With PBE+D3(BJ), we obtain for a sheet of Ga2TeSe in R3m (4 layers) an energy of cleavage of 0.33 J m-2.

With r²SCAN+U, we obtain for NiCr₂SiO₆ in P1̄ a calculated density of 4.80 g/cm³ and an energy relative to competing phases of 81 meV/atom.

Calculations on RbSe in P6₃/m with r2SCAN yield a V/N of 38.0 Å³ per atom.

With r2SCAN, we obtain for MgZnHf2N4 in Pm a calculated band gap of 2.62 eV.